Computed values

Crystal  Space group  Functional  ΔH_f [eV/atom]
TlCu3Se2  C2/m  HSE06 hybrid DFT  -0.32